Simulation summary

With r2SCAN, we obtain for Fe₃Rh₂Ir₄ in C2/m, monoclinic a maximum spin moment within an atomic sphere of 3.18 Bohr magnetons.
Calculations on BaCuCmSe₃ in Cmcm, orthorhombic with r2SCAN+rVV10 yield a maximum spin moment within an atomic sphere of 6.70 Bohr magnetons and a stabilization energy of the best altermagnetic state over the best competing magnetic state of -1.6 meV per magnetic atom.
Calculations on Sr₂MnRh₃Sn₄ in P4̄m2, tetragonal with r2SCAN yield a maximum spin moment within an atomic sphere of 3.96 Bohr magnetons.
With r2SCAN+rVV10, we obtain for C₉H₈MnO₆ in P2₁, monoclinic a maximum spin moment within an atomic sphere of 4.09 Bohr magnetons and a stabilization energy of the best altermagnetic state over the best competing magnetic state of -8.3 meV per magnetic atom.
Calculations on KCrO2 in P63/mmc with r2SCAN+U yield a maximum spin moment within an atomic sphere of 2.47 Bohr magnetons and a stabilization energy of the best altermagnetic state over the best competing magnetic state of -0.3 meV per magnetic atom.
Calculations on AgMnPO4 in P-1 with r2SCAN+U yield a maximum spin moment within an atomic sphere of 4.19 Bohr magnetons.
With r2SCAN, we obtain for Y₂FeIr₄P₃ in P4̄m2, tetragonal a maximum spin moment within an atomic sphere of 2.74 Bohr magnetons.
With r2SCAN, we obtain for EuSnTeO₆ in P312, trigonal a maximum spin moment within an atomic sphere of 6.59 Bohr magnetons.